r2SCAN+rVV10 run on ZnInPSe in R3m finished: magnetic moment = 0.00 μB per formula unit